Simulation summary

## Pd2ZnAl8 (C2/m)
r²SCAN results
elastic constant (C11): 198 GPa
elastic constant (C12): 77.4 GPa
elastic constant (C13): 67.5 GPa
elastic constant (C22): 148 GPa
elastic constant (C23): 74.8 GPa
elastic constant (C33): 210 GPa

## Ti2Ni3Al (Cmmm)
r²SCAN results
permittivity at 633 nm (ε1): 9.7
permittivity at 633 nm (ε2): 12

## MgZn7O8 (C2), neutral Li at an interstitial site, 32-atom supercell, referenced to the pure elements
r²SCAN results
defect formation energy: -0.19 eV

## Tl2ReI4Cl2 (C2/m)
r2SCAN+rVV10 results
energy above hull: 28 meV/atom
cohesive energy: 2.96 eV/atom
density: 6.47 g/cm³
formation energy with spin-orbit coupling: -0.556 eV/atom

## PdAuZn4 (C2/m)
r²SCAN results
shear modulus: 26.0 GPa
Young's modulus: 73.2 GPa
Poisson ratio: 0.40
density: 10.8 g/cm³
hydrostatic bulk modulus: 127 GPa
universal anisotropy index: 12

## CmPt2Sn (P63/mmc)
r²SCAN results
volume: 20.9 Å³/atom

## MgBe2S3 (R3m)
r2SCAN+rVV10 results
lattice thermal conductivity in its best direction at 300 K by the Boltzmann equation in r2SCAN: 9.99 W/(m K)

## In3Al2P4Sb (R3m)
EV93 results
mean electron mass: 0.14 m_e